r2SCAN run on L12 InNi₃ finished: elastic constant (C11) = 232 GPa, elastic constant (C12) = 143 GPa, elastic constant (C44) = 111 GPa
HSE12s+SOC run on Cu₂Ti₃ (I4/mmm) finished: volume = 14.9 Å³/atom
r2SCAN run on Rh₆Hf₅Mg (Immm) finished: states at Fermi level with spin-orbit coupling = 0.60 per eV per atom, cohesive energy with spin-orbit coupling = 6.18 eV/atom
r2SCAN run on Ta3Mn2Ru (P4/mmm) finished: volume = 14.6 Å³/atom
r2SCAN+rVV10 run on K2PuHfTe4 (P2/m) finished: site moments (Pu) = 5.19 μB, site moments (Hf) = 0.31 μB
r2SCAN run on Ni₇GeP₂ (I4/mmm) finished: net moment = 0.05 μB/atom
HSE06+SOC run on HgCu₂SiS₄ (I4̄2m), free carriers (electrons) finished: Seebeck coefficient at 300 K (doping 1e+18 per cm³) = -302 μV/K, Seebeck coefficient at 300 K (doping 1e+19 per cm³) = -128 μV/K, Seebeck coefficient at 300 K (doping 1e+20 per cm³) = -37 μV/K
r2SCAN+SOC run on SnRbH (P2₁/m) finished: valence spin splitting = 0.00 meV, valence spin splitting coefficient α = 0.00 eV Å, conduction spin splitting = 0.00 meV, conduction spin splitting coefficient α = 0.00 eV Å
HSE06@PBE run on CdK₄P₂ (R3̄m), same cell size and shape as K₄CdAs₂ finished: theoretical band gap = 1.36 eV
r2SCAN run on BiHf₃ (Cmcm) finished: field gradient Vzz (Bi) = -25.1 ×10²¹ V/m², field gradient's asymmetry (Bi) = 0.96, quadrupole coupling size (Bi) = 256 MHz, highest NQR line (Bi) = 39.3 MHz
r2SCAN run on AlGa₂Ir₂FeZr₃ (Cm) finished: states at the Fermi level = 0.26 per eV per atom
r2SCAN run on BeZr₃Si₃ (Cmcm) finished: volume = 16.4 Å³/atom